Simulation summary

With HSE06, we obtain for HfPtO₄ (I4₁md, tetragonal) a computed band gap Eg of 2.8 eV. With r2SCAN, we obtain for the (0 1 0) surface plane of LiTaO₂ (Cm, monoclinic) a VBM depth below vacuum of 2.7 eV.